Mg2MnIrO6 in R3, rhombohedral | r²SCAN+U | electrons per atom (filled shells, Mn 3d): 4.9 | band centre from the Fermi level (filled shells, Mn 3d): -4.54 eV | electrons per atom (filled shells, Ir 5d): 6.5 | band centre from the Fermi level (filled shells, Ir 5d): -4.17 eV | electrons per atom (filled shells, O 2p): 5.1 | band centre from the Fermi level (filled shells, O 2p): -4.19 eV